Hf2CN4 (No. 164) was studied in HSE06 hybrid DFT, where its unit-cell volume equals 86.13 Å³, its number of formula units Z equals 1 and its volume per atom equals 12.30 Å³. cubic perovskite BaZrO3 was studied in DFT (PBEsol), where its volume of the conventional unit cell (5 atoms) equals 73.01 Å³. Within r2SCAN meta-GGA, Sc3Se (No. 187) is found to have a cell volume V (Z = 1) of 93.84 Å³ and a volume per atom of 23.46 Å³. Within BEEF-vdW, Cd5STeSe3 (No. 1) is found to have a unit cell volume of 309.4 Å³ and a number of formula units Z of 1.